First-principles data

Compound & Space group & Case & Functional & Remark & Result \\
\hline
CsCl-type HfRh & - & - & r2SCAN+D3 & - & net spin moment 0.00 μ_B/atom \\
Ho3Pd2Ga9 & Immm & - & DFT (r2SCAN) & - & lightness (L*) 83; CIELAB a* (+ red, − green) 0.00; b* 3; C*ab 3 \\
AgIn3Zr5 & P63/mcm, No. 193 & - & DFT (r2SCAN) & - & electric field gradient Vzz at Ag -0.86 ×10²¹ V/m²; quadrupole asymmetry parameter for silver 0.00; electric field gradient Vzz at In -6.54 ×10²¹ V/m²; quadrupole asymmetry parameter for indium 0.72; In quadrupolar coupling magnitude 122 MHz; highest pure quadrupole resonance frequency of indium 19.5 MHz \\
K4SeTe & P4/mmm, No. 123 & - & DFT-PBEsol & - & static refractive index n(0) averaged over directions 1.862; Δn (ne − no) 0.003 \\
Bi4Ni4Ti3 & I-42m, No. 121 & at a temperature of 300 K & DFT (r2SCAN) & - & wavenumber below which modes carry 50% of the heat in a polycrystal with 100 nm grains 56 1/cm; wavenumber below which modes carry 90% of the heat in a polycrystal with 100 nm grains 112 1/cm \\
zinc oxide (ZnO) & - & complex formed by nitrogen at the oxygen position and lithium at the zinc position & PBE0 & at or just beyond a band edge in HSE06 & E(-/2-) - E_VBM 3.21 eV; E_CBM - E(-/2-) 0.01 eV \\
BaMgSb2Sr & Cmc21, No. 36 & hole-type charge carriers & r2SCAN with spin–orbit coupling & The undoped crystal's own electrons and holes change the coefficient by 10 μV/K or more up to 10¹⁸ per cm³ at 900 K, and the second set's often at heavier doping and lower temperature too. Those values hang on the gap, and on giving electrons and holes the same relaxation time. r2SCAN usually makes a gap too narrow. HSE06 gives these bands a gap of 0.86 eV & peak thermoelectric power factor per relaxation time at 300 K 4.1 ×10¹⁰ W/(m K² s); peak thermoelectric power factor per relaxation time at 600 K 12 ×10¹⁰ W/(m K² s); peak thermoelectric power factor per relaxation time at 900 K 20 ×10¹⁰ W/(m K² s) \\
Cu2HfI6 & P21/c & - & r2SCAN+rVV10 & - & compression modulus 15 GPa \\
As2Cu4Sr & P42/mnm, No. 136 & zinc at the copper position, substitution level 1/16 & DFT-PBEsol & - & density of states N(E) averaged over approximately EF ± 0.4 eV 0.262 states/eV per atom \\
AuHfN & Pmmn, No. 59 & - & DFT (r2SCAN) & - & N quadrupolar coupling magnitude 0.502 MHz; highest pure quadrupole resonance frequency of nitrogen 0.409 MHz \\
gadolinium oxyorthosilicate (Gd2SiO5) & P21/c, No. 14 & - & an estimate of Ce³⁺'s light (r2SCAN+U ΔSCF and a learned potential's force constants) & - & estimated Stokes shift of the Ce³⁺ emission 0.17 eV; estimated bandwidth of each component of the Ce³⁺ emission doublet at 300 K 167 meV \\
Ge2RhZr6 & P-62m, No. 189 & - & DFT (r2SCAN) & - & cell volume per atom 20.1 Å3/atom \\
Fe4Si3Ti & P4/mmm, No. 123 & - & HSE06 with spin–orbit coupling & - & intrinsic carrier density at 600 K 6e+15 per cm³; intrinsic carrier density at 900 K 5e+17 per cm³ \\
HfO6VW & P312, No. 149 & - & rMS-RPBEl & not the ground state & cell volume per atom 11.3 Å3/atom \\
Br2FLa & P63/mmc, No. 194 & - & hybrid DFT (HSE06) & - & calculated min. direct gap 4.94 eV; calculated electronic band gap Eg with SOC included 4.82 eV; calculated lowest direct bandgap including spin-orbit interaction 4.82 eV \\
PdSe & P42/m & at 600 K & DFT (r2SCAN) & - & wavenumber below which modes carry 50% of the heat in a polycrystal with 100 nm grains 46 1/cm; wavenumber below which modes carry 90% of the heat in a polycrystal with 100 nm grains 124 1/cm \\